When MgNiBi (F-43m) (on the lattice of MgNiSb) is calculated with r2SCAN, the total magnetic moment per atom is 0.00 μB/atom. We ran r²SCAN+rVV10 on InSeBr (P3m1) and found that its total magnetic moment per atom is 0.00 μB/atom. When rhombohedral CuInHfO<sub>4</sub> (R3m, rhombohedral) is calculated with r2SCAN, the total magnetic moment per atom is 0.00 μB/atom. We ran r2SCAN on monoclinic CsLiCd<sub>3</sub>O<sub>4</sub> (C2/m, monoclinic) and found that its total magnetic moment per atom is 0.00 μB/atom. We ran HSEsol on tetragonal RbAuSe<sub>2</sub> (P4/mbm, tetragonal) and found that its total magnetic moment per atom is 0.00 μB/atom. We ran r²SCAN+rVV10 on orthorhombic Rb<sub>2</sub>PtP<sub>2</sub> (Cmcm, orthorhombic) and found that its total magnetic moment per atom is 0.00 μB/atom. When tetragonal K<sub>2</sub>Mg<sub>2</sub>Te<sub>3</sub> (I-4m2, tetragonal) is calculated with r²SCAN+rVV10, the total magnetic moment per atom is 0.00 μB/atom. We ran r2SCAN on tetragonal Ti<sub>2</sub>TaCo<sub>6</sub>Ge<sub>3</sub> (I4/mmm, tetragonal) and found that its total magnetic moment per atom is 0.58 μB/atom. When tetragonal cesium uranate (Cs<sub>2</sub>UO<sub>4</sub>) (I4/mmm, tetragonal) is calculated with r2SCAN, the total magnetic moment per atom is 0.00 μB/atom. We ran PBE on the (11-20) face of rhombohedral NiPd (R-3m, rhombohedral) (6.7 Å thick film) and found that its total magnetic moment per atom is 0.52 μB/atom. We ran r2SCAN on tetragonal Sm<sub>2</sub>TlGe<sub>2</sub> (P4/mbm, tetragonal) (remark: 4f moments left out) and found that its total magnetic moment per atom is 0.00 μB/atom. When orthorhombic Eu<sub>3</sub>In<sub>2</sub>P<sub>4</sub> (Pnnm, orthorhombic) is calculated with r²SCAN+rVV10, the total magnetic moment per atom is 2.33 μB/atom. When hexagonal zirconium(IV) nitride (Zr<sub>3</sub>N<sub>4</sub>) (P6<sub>3</sub>, hexagonal) is calculated with PBE, the total magnetic moment per atom is 0.00 μB/atom. We ran r²SCAN+rVV10 on orthorhombic SrCaSn (Pnma, orthorhombic) and found that its total magnetic moment per atom is 0.00 μB/atom. When La2BrCl2 (P-3m1) is calculated with HSEsol, the total magnetic moment per atom is 0.00 μB/atom. When rhombohedral Cs<sub>2</sub>Fe<sub>2</sub>O<sub>3</sub>Se (R32, rhombohedral) is calculated with r2SCAN, the total magnetic moment per atom is 0.00 μB/atom. We ran r2SCAN on hexagonal BaCaAl<sub>2</sub>Si<sub>2</sub> (P-6m2, hexagonal) and found that its total magnetic moment per atom is 0.00 μB/atom. We ran HSEsol on CsLaS2 (R-3m) and found that its total magnetic moment per atom is 0.00 μB/atom. We ran r2SCAN on antiperovskite Ba<sub>3</sub>SnO and found that its total magnetic moment per atom is 0.00 μB/atom. When Na2MgSiS4 (C2) is calculated with r²SCAN+rVV10, the total magnetic moment per atom is 0.00 μB/atom. We ran r²SCAN+rVV10 on orthorhombic RbCuGe<sub>2</sub>S<sub>5</sub> (P222<sub>1</sub>, orthorhombic) and found that its total magnetic moment per atom is 0.00 μB/atom. When tetragonal Pd<sub>3</sub>In<sub>4</sub> (P4/mmm, tetragonal) is calculated with PBEsol, the total magnetic moment per atom is 0.00 μB/atom. We ran r2SCAN on hexagonal lithium cadmium borate and found that its total magnetic moment per atom is 0.00 μB/atom. When Ca5Au2 (C2/c) is calculated with r²SCAN+rVV10, the total magnetic moment per atom is 0.00 μB/atom. When cubic LiRh<sub>2</sub>Ge (Fm-3m, cubic) is calculated with r2SCAN, the total magnetic moment per atom is 0.00 μB/atom. We ran r2SCAN on rhombohedral KEuS<sub>2</sub> (R-3m, rhombohedral) (remark: the magnetic order is undecided) and found that its total magnetic moment per atom is 1.50 μB/atom. When monoclinic HgAu<sub>2</sub>Se<sub>2</sub> (C2/m, monoclinic) is calculated with r²SCAN+rVV10, the total magnetic moment per atom is 0.00 μB/atom. We ran r²SCAN+rVV10 on hexagonal RbAs<sub>4</sub>O<sub>6</sub>Br (P6/mmm, hexagonal) and found that its total magnetic moment per atom is 0.00 μB/atom. We ran PBE on tetragonal Li<sub>2</sub>SbBr<sub>4</sub> (I4/mmm, tetragonal) and found that its total magnetic moment per atom is 0.00 μB/atom. We ran r²SCAN+rVV10 on K2LiAlH3F3 (R3m) and found that its total magnetic moment per atom is 0.00 μB/atom. We ran r²SCAN+U on tetragonal PuVO<sub>4</sub> (I4<sub>1</sub>/amd, tetragonal) and found that its total magnetic moment per atom is 0.00 μB/atom. We ran r²SCAN+rVV10 on rhombohedral LiLuTe<sub>2</sub> (R-3m, rhombohedral) and found that its total magnetic moment per atom is 0.00 μB/atom.